First-principles data

According to r2SCAN+rVV10, CsCuTe4 (No. 19) has a unit cell volume of 836.4 Å³ and a number of formula units Z of 4. At the SevenNet-0 (machine-learned potential) level, MgCdSe2 (R-3m) shows a unit cell volume (hexagonal axes) of 268.5 Å³ and a number of formula units Z of 3. According to PET-OMat-S (machine-learned potential), Ca3AuAl3Ge2 (P-62m) has a unit cell volume of 189.7 Å³ and a number of atoms in the cell of 9. According to PBEsol, Y2Co2IrRh (No. 12) (remark: not the ground state) has a unit cell volume (Z = 2) of 191.1 Å³. At the r2SCAN level, Rh4Pt4Sb (No. 65) shows a unit cell volume of 287.3 Å³, a number of atoms in the cell of 18 and a volume per atom of 15.96 Å³. At the SevenNet-l3i5 (machine-learned potential) level, Ta8Mo (No. 139) shows a unit cell volume (Z = 2) of 324.4 Å³. At the LDA level, NiBiTe (P3m1) shows a unit cell volume (3 atoms) of 68.06 Å³. At the PBEsol level, Ag2Al2TeSe3 (C2) shows a unit cell volume of 406.7 Å³ and a number of formula units Z of 2. According to PBEsol, ordered MnTe0.75Se0.25 (No. 221) (remark: not the ground state) has a unit cell volume of 169.8 Å³, a number of atoms in the cell of 8 and a volume per atom of 21.22 Å³. At the HSE06 level, TaCl4 (C2/m) shows a unit cell volume of 624.4 Å³, a number of formula units Z of 4 and a volume per atom of 31.22 Å³. At the rigid-ion Morse (force field) level, MgZnO2 (No. 5) shows a unit cell volume of 297.2 Å³ and a number of formula units Z of 8. According to r2SCAN+rVV10, LiMnS2 (Pnnm) has a unit cell volume of 127.7 Å³, a number of atoms in the cell of 8 and a volume per atom of 15.96 Å³. According to r2SCAN, ZnSc2SnN4 (No. 6) has a unit cell volume (8 atoms) of 112.2 Å³ and a volume per atom of 14.02 Å³. At the r2SCAN level, MgPd14Pt (No. 123) shows a unit cell volume of 240.3 Å³ and a number of formula units Z of 1. At the GFN1-xTB (tight binding) level, NbWMo2S8 (No. 25) shows a unit cell volume (Z = 1) of 205.3 Å³ and a volume per atom of 17.11 Å³. At the HSE06 level, Cs5AuO2S (No. 123) shows a unit cell volume (9 atoms) of 333.8 Å³ and a volume per atom of 37.09 Å³. According to LDA, wurtzite InSb (No. 186) has a unit cell volume of 135.2 Å³ and a number of atoms in the cell of 4. At the PET-OMAD-S (machine-learned potential) level, InAlSbAs (R3m) shows a unit cell volume (hexagonal axes) of 343.0 Å³ and a number of formula units Z of 3. According to PBE, V4OsSb2 (No. 140) has a unit cell volume of 488.0 Å³ and a number of atoms in the cell of 28. According to PBE, LaMgPtSn (No. 216) has a unit cell volume (Z = 4) of 364.8 Å³. At the PBE level, MoAs (No. 109) shows a unit cell volume (Z = 4) of 132.7 Å³ and a volume per atom of 16.59 Å³. At the PBEsol level, V6WO12 (No. 148) shows a unit cell volume (hexagonal axes, Z = 3) of 563.2 Å³. At the PBE level, L12 Pt3Y shows a unit cell volume of 70.07 Å³ and a number of formula units Z of 1. At the r2SCAN level, La2CuSn3 (No. 69) shows a unit cell volume of 1316 Å³ and a number of formula units Z of 8.